Computed values

C19 Ta20 (C2/m) / r²SCAN / unit cell volume (78 atoms): 883.7 Å³
MgCd4Se4S (P1) / PBEsol+D3(BJ) / conventional cell volume: 267.2 Å³ / number of formula units Z: 1
Sc2O3 (scandium oxide) (R-3c) / GGA-PBEsol / cell volume (hexagonal axes, Z = 6): 347.2 Å³
AgCl (Cmcm) / rev-vdW-DF2 / unit cell volume (Z = 4): 202.9 Å³
Pb3Sn2SeTe4 (I4/mmm) / HSE06 / conventional cell volume (20 atoms): 652.5 Å³ / volume per atom: 32.62 Å³
L10 CoNi / PET-OMat-S (machine-learned potential) / volume of the conventional unit cell (2 atoms): 21.65 Å³ / volume per atom: 10.82 Å³
As1 Ge1 Pd2 Sr1 (I4mm) / r²SCAN / conventional cell volume: 197.9 Å³ / number of atoms in the cell: 10
As1 In3 N1 P1 (Imm2) / PET-OMAD-S (machine-learned potential) / cell volume (12 atoms): 269.9 Å³ / volume per atom: 22.49 Å³
Sr2SiN2F2 (P-3m1) / GGA-PBEsol / volume of the conventional unit cell: 125.5 Å³ / number of formula units Z: 1
α-ferrous sulfate / r²SCAN / unit cell volume: 276.5 Å³ / number of formula units Z: 4
famatinite-type Cu3SbSe4 / r²SCAN / unit cell volume: 362.5 Å³ / number of formula units Z: 2 / volume per atom: 22.65 Å³
Ni1 Sb1 Sn1 (R-3m) / GGA-PBEsol / unit cell volume (hexagonal axes, Z = 6): 368.2 Å³
Cs3 Ho1 Sc2 Te6 (C2/m) / r2SCAN+rVV10 / conventional cell volume: 874.1 Å³ / number of atoms in the cell: 24 / volume per atom: 36.42 Å³
Ag1 Al3 (P63/mmc) / PET-MAD-S 1.6 (machine-learned potential) / conventional cell volume: 140.5 Å³ / number of formula units Z: 2
Ag1 Co4 Ni1 (P-6m2) / HSEsol / volume of the unit cell: 75.15 Å³ / number of formula units Z: 1
Ga1 In1 Te2 (P3m1) / MACE-MPA-0+D3(BJ) (machine-learned potential) / cell volume: 255.6 Å³ / number of formula units Z: 2
Zn2PtO4 (Cmm2) / HSE06 / unit cell volume (112 atoms): 1254 Å³
Fe4Ni5Al10 (R-3m) / r²SCAN / unit-cell volume (hexagonal axes): 692.0 Å³ / number of atoms in the cell: 57
As1 N1 Y2 (P4/mmm) / LDA / cell volume V (4 atoms): 74.94 Å³
TiS2 (R-3m) / r2SCAN+D3(BJ) / unit cell volume (hexagonal axes): 177.3 Å³ / number of formula units Z: 3
Hf5Si3N (P63/mcm) / r²SCAN / volume of the unit cell: 290.7 Å³ / number of atoms in the cell: 18
Au1 Bi1 Se2 (P3m1) / PET-OMAD-S (machine-learned potential) / unit cell volume (Z = 1): 118.9 Å³
C1 Si3 (P3m1) / PET-OMat-S (machine-learned potential) / volume of the conventional unit cell (Z = 1): 59.06 Å³
ternary skutterudite Rh2Ge3Se3 (R-3) / r2SCAN+rVV10 / cell volume V (hexagonal axes, 96 atoms): 1881 Å³